Ca₃O₆S in Cmc2₁ | r2SCAN shifted to the HSE06 gap | refractive index for 589 nm light polarised parallel to the a-axis 1.70 | refractive index n along [010] at λ = 589 nm 1.67 | refractive index for 589 nm light polarised parallel to the c-axis 1.72
Ba3CrN3 in P63/m | DFT-r2SCAN (remark: without LO-TO splitting) | highest Γ-point phonon frequency 844 cm⁻¹
GaSc in P4/mmm | DFT-r2SCAN | E_form -0.64 eV/atom
SeSiTa₂Te in P3m1, +2% [11̄00] uniaxial strain | r2SCAN+D3(BJ) | calculated energy band gap 0.00 eV
Cu₃Ir₈Si₈Ta₅Ti₃ in Amm2 | DFT-r2SCAN | E_form -0.71 eV/atom
wurtzite aluminum arsenide in P6₃mc, Asᵢ, Δμ at the growth limit of lowest defect ΔHf | r2SCAN with HSE06 band edges (remark: further charges may be stable) | ΔEf(q = -3) with the Fermi energy at the VBM 9.63 eV
Be2Al2Si2P5N in P1, -3.6% uniaxial strain along [100] | DFT-r2SCAN | longest center-to-vertex distance in the N coordination polyhedron 2.008 Å | strain averaged over the two transverse directions 0.742 %
Ag₃Ni₂Rh in P4/mmm | DFT-PBEsol | B0 169 GPa
Ca₂CoSi in R3m | r2SCAN+rVV10 | electronic density of states at the Fermi level N(EF) 0.80 per eV per atom
CaCuSi₃Y in Fmmm | DFT-r2SCAN | first-neighbor distance r(Cu–Si) 2.25 Å | first-neighbor distance r(Y–Si) 3.09 Å | first-neighbor distance r(Ca–Si) 3.13 Å
Sn4SbTe5 in I4/mmm | r2SCAN+rVV10 | E_form -0.21 eV/atom
Al₄PdPt₃Sr₂ in P4̄m2 | DFT-r2SCAN | shear modulus G 26.0 GPa | modulus of elasticity 71.8 GPa | ν 0.38 | crystallographic density Dx 8.19 g/cm³ | inverse volume compressibility 102 GPa | universal anisotropy index (5G_V/GR + KV/KR − 6) 1.2